Simulation summary

Be incorporated on the B sublattice in Mg₈B₅N₁₀I (space group No. 74) (site 8h at 0 0.11 0.1) was studied in r2SCAN with HSE06 band edges (remark: further charges may be stable), where its (-1/0) CTL above the VBM equals 1.48 eV and its (-1/0) CTL below the CBM equals 2.45 eV.

A Mo-on-Sc antisite defect in CsScMo₂O₈ (cesium scandium molybdate) (space group No. 164) was studied in r2SCAN with HSE06 band edges (remark: further charges may be stable), where its FWHM at 300 K of the luminescence from electron capture by a centre of charge +2 equals 0.62 eV.

Na2SO4·8H2O (space group P-1) was studied in r2SCAN+rVV10, where its bulk modulus B equals 31 GPa.

Ca₂Ag₃ZnAl₄ (space group No. 115) was studied in r2SCAN, where its absorption cross section per particle volume (C_abs/V) for a small sphere immersed in water, 400 to 700 nm equals 26 μm²/μm³ and its absorption cross section per particle volume (C_abs/V) for a small sphere immersed in water, 700 to 1350 nm equals 4.4 μm²/μm³.

CuInCrTe₃ (space group No. 11) was studied in r2SCAN+rVV10, where its formation energy per atom equals -0.28 eV/atom.

Zr₂CoNi (space group No. 11) (-0.5% biaxial strain in the (001) plane) was studied in EAM (force field) (remark: doubtful: it relaxed to a cell whose proportions differ from the given one's by over 8%), where its minimum optical phonon frequency ω_min at the Γ point (imaginary modes negative) equals 48.58 cm⁻¹.

Ta₂V₂CN₃ (space group No. 6) was studied in MACE-MPA-0 (machine-learned potential), where its shear modulus (VRH average) equals 112.2 GPa, its isotropic Young's modulus in the Voigt–Reuss–Hill (VRH) scheme equals 299.6 GPa, its Poisson's ratio (Voigt–Reuss–Hill average) equals 0.335, its polycrystalline longitudinal sound velocity equals 6.500 km s⁻¹, its shear sound speed (polycrystalline) equals 3.241 km s⁻¹ and its Debye temperature derived from elastic moduli equals 501.5 K.

Within r2SCAN+rVV10, Pm-3m LiTl(110) on P63/mmc Ru(10-11), fit 4 is found to have an ideal work of separation (W_sep) of 2.70 J/m², a shortest interatomic distance across the interface of 2.60 angstrom and a Φ(LiTl) − Φ(Ru) of -1.24 eV.

Within HSE06, Y₂Te₃ (yttrium(III) telluride) (space group No. 70) is found to have a calculated direct band gap of 1.19 eV and a bandgap calculated with spin–orbit coupling (SOC) of 0.86 eV.

YAlSbAsO8 (space group I-4m2) was studied in TASK, where its hole conductivity effective mass (directional harmonic mean) equals 1.792 mₑ.

Zr₂AgAl₂ (space group No. 127) was studied in PET-OMat-S (machine-learned potential) (remark: without LO-TO splitting), where its highest phonon wavenumber at q = 0 (without LO–TO splitting) equals 377 cm⁻¹.

Within r2SCAN+rVV10, AuInSb (space group No. 156) is found to have a volume per atom of 24.2 Å³ per atom.

Li₃PSe₄ (lithium tetraselenophosphate) (space group No. 215) was studied in PET-OMAD-S (machine-learned potential), where its shear modulus (VRH average) equals 2.88 GPa, its isotropic Young's modulus in the Voigt–Reuss–Hill (VRH) scheme equals 7.81 GPa, its elastic stiffness c11 equals 19.56 GPa, its elastic stiffness c12 equals 3.64 GPa, its elastic stiffness c44 equals 1.22 GPa and its Poisson's ratio (Voigt–Reuss–Hill average) equals 0.355.

CaSi on BP(001) was studied in r2SCAN, where its interface energy equals 0.13 J/m².

YPd₂Sn (space group No. 194) was studied in r2SCAN, where its T_vis of a 10 nm film equals 62 %, its width of the energy range where the principal components of Re ε differ in sign equals 0.00 eV and its avg. Im ε_inter for λ from 800 to 2500 nm equals 24.

Within HSE06, CsTlZnB₂O₅ (space group No. 2) is found to have a calculated band gap of 4.73 eV.

Within r2SCAN+rVV10, PdS₂ (001) covered by Au₂O₃ (010) is found to have an ideal work of separation (W_sep) of 1.07 J/m², a shortest interatomic distance across the interface of 2.38 angstrom and an interface dipole potential step ΔV of 1.61 eV.

Within r2SCAN+rVV10, HfZr₂Se₆ (space group No. 162) is found to have a calculated band gap of 0.65 eV.

Within r2SCAN, BiSc6Se5 (space group C2/m) is found to have an avg. Im ε_inter for λ from 800 to 2500 nm of 18.

Within r2SCAN, La₃AgAl₃ (space group No. 12) is found to have a formation energy per atom of -0.40 eV/atom.

VNi2Rh6 (space group C2/m) was studied in r2SCAN, where its Bader volume averaged over V sites equals 9.1 Å³, its Bader volume averaged over Ni sites equals 10.7 Å³ and its Bader volume averaged over Rh sites equals 14.4 Å³.

Within r2SCAN, Ca2Pd3Al (space group R-3m) (remark: metallic, and in good metals electrons carry most of the heat) is found to have a bulk modulus divided by modulus of rigidity of 2.49, a speed of longitudinal sound waves of 4.78 km s⁻¹, a transverse sound velocity of 2.45 km s⁻¹, an average acoustic velocity of 2.74 km s⁻¹, a T_D of 306 K and a minimum lattice contribution to the thermal conductivity of 0.76 W m⁻¹ K⁻¹.

Within LDA, D022 TaNi₃ is found to have a formation energy per atom of -0.41 eV/atom.

Within revPBE+D3, CsCuZrS₃ (space group No. 63) is found to have a formation energy per atom of -1.31 eV/atom.

Within a learned potential, amorphous Ga₁₃Sb₁₈Se₂₃.₅Te₄₅.₅ is found to have a mass density of 5.502 g cm⁻³, an atomic number density of 30.790 atoms/nm³ and an average coordination number of 2.873.

MgGaVO₄ (space group No. 91) (at 300 K) was studied in r2SCAN+U, where its third-order force as a percentage of the second-order force for classical thermal displacements equals 16, its percent of heat-carrying phonon scattering due to four-phonon processes equals 2 and its percentage contribution of tunneling to thermal conductivity equals 2.

Within r2SCAN with spin–orbit coupling, holes in NaCa2IO6 (space group P21/c) (remark: The holes are so heavy that they may hop rather than move in bands, which the calculation assumes) is found to have a (PF/τ)_max (300 K) of 8.4 ×10¹⁰ W/(m K² s), a (PF/τ)_max (600 K) of 6.2 ×10¹⁰ W/(m K² s) and a (PF/τ)_max (900 K) of 5.4 ×10¹⁰ W/(m K² s).

Within r2SCAN+rVV10, Cs₂P₃ (001) covered by Mo₂N (001) (remark: this method failed a lab check: work of separation) is found to have an ideal work of separation (W_sep) of 0.30 J/m².

NbNi₆Te₂ (space group No. 119) was studied in r2SCAN, where its bulk modulus B equals 130 GPa.

Within r2SCAN+rVV10, Ba₄Pt (space group No. 10) is found to have a density of states at the Fermi energy including spin-orbit interaction of 0.52 per eV per atom.

Within HSE06, F on O's site in Ba2MgGe2O7 (space group P-421m) (site 4e at 0.36 0.86 0.73) is found to have a (-1/+1) CTL above the VBM of 3.99 eV and a (-1/+1) CTL below the CBM of 1.53 eV.

Within PBEsol0, Ca₄BiTe₂Br (space group No. 139) (at 2 GPa) is found to have a minimum optical phonon frequency ω_min at the Γ point (imaginary modes negative) of 51.29 cm⁻¹.